According to HSEsol, Al₁₆Bi₈PoSe₃₁ in P1 has a magnetic moment of 0.00 μB/formula unit.

At the DFT-PBE level, Heusler GeNi₂Zn shows a magnetic moment of 0.00 μB/formula unit.

At the rev-vdW-DF2 level, MnPb3O8 in R-3m (remark: another spin order may be lower) shows a magnetic moment of 2.99 μB/formula unit.

According to DFT-r2SCAN, LaPRu₂Zn in P4/nmm has a magnetic moment of 0.00 μB/formula unit.